When GaS/antimonene bilayer is calculated with HSE06 with r2SCAN's spin-orbit shift, the calculated Eg(bottom layer) is 1.466 eV and the calculated Eg(top layer) is 3.297 eV.

When PtS2/SnS bilayer is calculated with HSE06 with r2SCAN's spin-orbit shift, the calculated Eg(bottom layer) is 2.13 eV and the calculated Eg(top layer) is 2.62 eV.

We ran HSE06 with r2SCAN's spin-orbit shift on MoTe2/InSe bilayer and found that its calculated Eg(bottom layer) is 2.39 eV and its calculated Eg(top layer) is 1.37 eV.

When CdI2/SnS2 bilayer is calculated with HSE06 with r2SCAN's spin-orbit shift, the calculated Eg(bottom layer) is 2.46 eV and the calculated Eg(top layer) is 3.12 eV.

We ran HSE06 with r2SCAN's spin-orbit shift on MoSe2/CdPSe3 bilayer and found that its calculated Eg(bottom layer) is 2.37 eV and its calculated Eg(top layer) is 1.79 eV.

When MoSeS/phosphorene bilayer is calculated with HSE06 with r2SCAN's spin-orbit shift, the calculated Eg(bottom layer) is 1.55 eV and the calculated Eg(top layer) is 1.94 eV.

When MoS2/BiOBr bilayer is calculated with HSE06 with r2SCAN's spin-orbit shift, the calculated Eg(bottom layer) is 3.08 eV and the calculated Eg(top layer) is 2.07 eV.

When HfSSe on PtSeTe is calculated with HSE06 with r2SCAN's spin-orbit shift (remark: unreliable, as it has next to no gap), the calculated Eg(bottom layer) is 1.13 eV and the calculated Eg(top layer) is 1.41 eV.

We ran HSE06 with r2SCAN's spin-orbit shift on GaSe/HfNBr bilayer and found that its calculated Eg(bottom layer) is 2.972 eV and its calculated Eg(top layer) is 2.983 eV.

When SnSb2Te4/GaSe bilayer is calculated with HSE06 with r2SCAN's spin-orbit shift, the calculated Eg(bottom layer) is 2.98 eV and the calculated Eg(top layer) is 0.585 eV.

When PbI2/phosphorene bilayer is calculated with HSE06 with r2SCAN's spin-orbit shift, the calculated Eg(bottom layer) is 1.55 eV and the calculated Eg(top layer) is 2.54 eV.

We ran HSE06 with r2SCAN's spin-orbit shift on CH/PbFI bilayer and found that its calculated Eg(bottom layer) is 2.77 eV and its calculated Eg(top layer) is 4.32 eV.